DFT results

Calculations on VNb5Sn2 (P-4m2, no. 115) (biaxially strained by +0.8% in the (100) plane) with r²SCAN yield a lattice parameter c of 5.308 Å and a ρ_calc of 8.581 g/cc.

Calculations on Hg2GeTe4 (Fmm2, no. 42) with HSE yield a lattice parameter c of 11.69 Å, a ρ_calc of 6.627 g/cc, an average nearest-neighbour interatomic distance of 2.667 Å and an average distance between Hg and its 4 nearest neighbours of 2.843 Å.

With HSE, we obtain for AuCoO2 (P63/mmc, no. 194) (-1.5% uniaxial strain parallel to [0001]) (remark: doubtful: two programs disagree under PBEsol) a lattice parameter c of 11.88 Å, a shortest Au–neighbor distance in the first coordination shell of 2.053 Å and a maximum distance from Au to its first-shell neighbors of 2.053 Å.